tetragonal strontium hafnium oxide [I4/mcm, #140] was studied in HSE06, on the structure from r²SCAN, of the electrons alone, at long wavelengths, where its HSE06-calculated refractive-index anisotropy Δn equals 0.025 and its refractive index from the HSE06 hybrid functional equals 1.970.